Computed values

1. MgHf2O5 in Cmcm, O-site Cl, Wyck. 4c, x/a = 0, y/b = 0.77, z/c = 0.25: r2SCAN with HSE06 band edges (remark: further charges may be stable) number of unpaired electrons (q = +1) 0.00, number of unpaired electrons (q = 0) 1, number of unpaired electrons (q = -1) 0.00
2. ZnAl2Se4 in I-4, interstitial Se: r2SCAN with HSE06 band edges number of unpaired electrons (q = +2) 0.00, number of unpaired electrons (q = +1) 1, number of unpaired electrons (q = 0) 0.00, number of unpaired electrons (q = -2) 0.00
3. KNb3O8 in Cmcm, Nb-site Ni, on the 8f position with (x, y, z) = (0, 0.37, 0.06): r2SCAN with HSE06 band edges (remark: further charges may be stable) number of unpaired electrons (q = +3) 2, number of unpaired electrons (q = +2) 1, number of unpaired electrons (q = 0) 1, number of unpaired electrons (q = -1) 4, number of unpaired electrons (q = -2) 3
4. ZrS2 in P63mc, Zr-site Nb: r2SCAN+rVV10 with HSE06 band edges number of unpaired electrons (q = +1) 0.00, number of unpaired electrons (q = 0) 1, number of unpaired electrons (q = -1) 2
5. BiB3O6 in Pca21, C on O's site, site 4a at 0.21 0.31 0.54: r2SCAN with HSE06 band edges number of unpaired electrons (q = +4) 0.00, number of unpaired electrons (q = +2) 0.00, number of unpaired electrons (q = +1) 1, number of unpaired electrons (q = 0) 0.00, number of unpaired electrons (q = -2) 0.00
6. t-ZrO2, Ti in an interstitial position: r2SCAN with HSE06 band edges (remark: further charges may be stable) number of unpaired electrons (q = +4) 0.00, number of unpaired electrons (q = +2) 2, number of unpaired electrons (q = +1) 1, number of unpaired electrons (q = 0) 0.00
7. Hf2N2S in Immm, Mn on Hf's site: r2SCAN with HSE06 band edges (remark: further charges may be stable) number of unpaired electrons (q = 0) 3, number of unpaired electrons (q = -1) 4, number of unpaired electrons (q = -2) 5
8. LiNb3O8 in Cmcm, Nb self-interstitial: r2SCAN with HSE06 band edges (remark: further charges may be stable) number of unpaired electrons (q = +5) 0.00, number of unpaired electrons (q = +4) 1
9. Sr3TeS2 in Immm, Te-site F: r2SCAN+rVV10 with HSE06 band edges number of unpaired electrons (q = +1) 0.00, number of unpaired electrons (q = 0) 1
10. B-Nb2O5, Nb-site W: r2SCAN with HSE06 band edges (remark: further charges may be stable) number of unpaired electrons (q = +1) 0.00, number of unpaired electrons (q = 0) 1
11. BaGa2Si2O8 in C2/c, Si-site P, on the 8f position with (x, y, z) = (0.08, 0.36, 0.52): r2SCAN with HSE06 band edges number of unpaired electrons (q = +1) 0.00, number of unpaired electrons (q = 0) 1, number of unpaired electrons (q = -1) 0.00
12. GaTeCl in Pnnm, Cr on Ga's site: r2SCAN+rVV10 with HSE06 band edges number of unpaired electrons (q = +1) 2, number of unpaired electrons (q = 0) 3, number of unpaired electrons (q = -1) 4, number of unpaired electrons (q = -3) 4
13. SrBiO2Br in Cmcm, Br vacancy defect: r2SCAN with HSE06 band edges (remark: further charges may be stable) number of unpaired electrons (q = +1) 0.00, number of unpaired electrons (q = 0) 1, number of unpaired electrons (q = -1) 0.00
14. MgCoBO4 in Pnma, F on O's site, site 8d at 0.15 0.54 0.28: r2SCAN with HSE06 band edges number of unpaired electrons (q = +1) 0.00, number of unpaired electrons (q = 0) 1
15. Lu3AlO6 in Cmc21, O-site Cl, position 4a, x/a = 0, y/b = 0.46, z/c = 0.71: r2SCAN with HSE06 band edges number of unpaired electrons (q = +1) 0.00, number of unpaired electrons (q = 0) 1, number of unpaired electrons (q = -1) 0.00
16. perovskite LaScO3, La-site Zr: r2SCAN with HSE06 band edges number of unpaired electrons (q = +1) 0.00, number of unpaired electrons (q = 0) 1
17. BaHf(BO3)2 in R-3c, B-site Si: r2SCAN with HSE06 band edges number of unpaired electrons (q = +1) 0.00, number of unpaired electrons (q = 0) 1, number of unpaired electrons (q = -1) 0.00
18. LiTa3O8 in C2/c, C on O's site, site 8f at 0.12 0.32 0.08: r2SCAN with HSE06 band edges number of unpaired electrons (q = +4) 0.00, number of unpaired electrons (q = +2) 0.00, number of unpaired electrons (q = +1) 1, number of unpaired electrons (q = 0) 0.00, number of unpaired electrons (q = -2) 0.00
19. NbSeCl3 in P2/c, Nb vacancy defect: r2SCAN+rVV10 with HSE06 band edges number of unpaired electrons (q = 0) 1, number of unpaired electrons (q = -1) 0.00, number of unpaired electrons (q = -2) 1
20. scheelite-type BaMoO4 in I41/a, Mo vacancy defect: r2SCAN with HSE06 band edges number of unpaired electrons (q = -4) 0.00, number of unpaired electrons (q = -6) 0.00
21. wurtzite AlN in P63mc, N self-interstitial: r2SCAN with HSE06 band edges number of unpaired electrons (q = +3) 0.00, number of unpaired electrons (q = +2) 1, number of unpaired electrons (q = +1) 2, number of unpaired electrons (q = 0) 1, number of unpaired electrons (q = -1) 0.00, number of unpaired electrons (q = -3) 0.00
22. KIO4 in I41/a, K-site Sr: r2SCAN with HSE06 band edges (remark: further charges may be stable) number of unpaired electrons (q = +1) 0.00, number of unpaired electrons (q = 0) 1
23. cotunnite-type CaF2, Ca-site Mg: r2SCAN with HSE06 band edges (remark: further charges may be stable) number of unpaired electrons (q = +1) 1, number of unpaired electrons (q = 0) 0.00, number of unpaired electrons (q = -2) 0.00
24. δ′-SrSiO3, Si self-interstitial: r2SCAN with HSE06 band edges number of unpaired electrons (q = +4) 0.00, number of unpaired electrons (q = +2) 0.00, number of unpaired electrons (q = +1) 1, number of unpaired electrons (q = 0) 0.00, number of unpaired electrons (q = -1) 1, number of unpaired electrons (q = -2) 0.00
25. SrY2S4 in Pnma, S-site N, Wyck. 4c, x/a = 0.48, y/b = 0.25, z/c = 0.28: r2SCAN with HSE06 band edges number of unpaired electrons (q = +3) 0.00, number of unpaired electrons (q = +2) 1, number of unpaired electrons (q = +1) 0.00, number of unpaired electrons (q = -1) 0.00
26. Sr3InRhO6 in R-3c, Sr-site Li: r2SCAN with HSE06 band edges (remark: further charges may be stable) number of unpaired electrons (q = 0) 1, number of unpaired electrons (q = -1) 0.00
27. beta-Li3BN2, N vacancy defect, site multiplicity 4, Wyckoff letter e, coordinates 0.49 0.2 0.13: r2SCAN with HSE06 band edges (remark: further charges may be stable) number of unpaired electrons (q = +1) 0.00, number of unpaired electrons (q = 0) 1, number of unpaired electrons (q = -1) 0.00, number of unpaired electrons (q = -2) 1
28. MgTeO4 in P2/c, Mg-site Al: r2SCAN with HSE06 band edges (remark: further charges may be stable) number of unpaired electrons (q = +1) 0.00, number of unpaired electrons (q = 0) 1
29. β-MgMoO4 in C2/m, Mg vacancy, site 4g at 0 0.18 0: r2SCAN with HSE06 band edges (remark: further charges may be stable) number of unpaired electrons (q = +3) 1, number of unpaired electrons (q = +2) 2, number of unpaired electrons (q = 0) 0.00, number of unpaired electrons (q = -1) 1, number of unpaired electrons (q = -2) 0.00
30. ordered Hg0.25Cd0.75S in P-43m, S-on-Cd antisite defect: r2SCAN+rVV10 with HSE06 band edges (remark: further charges may be stable) number of unpaired electrons (q = +2) 0.00, number of unpaired electrons (q = +1) 1, number of unpaired electrons (q = 0) 0.00, number of unpaired electrons (q = -2) 0.00
31. double perovskite La2MgTiO6, Ti-on-Mg antisite defect: r2SCAN with HSE06 band edges number of unpaired electrons (q = +2) 0.00, number of unpaired electrons (q = +1) 1, number of unpaired electrons (q = 0) 2, number of unpaired electrons (q = -1) 3
32. RbBSe3 in P21/c, I on Se's site, site 4e at 0.04 0.69 0.86: r2SCAN+rVV10 with HSE06 band edges number of unpaired electrons (q = +1) 0.00, number of unpaired electrons (q = 0) 1, number of unpaired electrons (q = -1) 0.00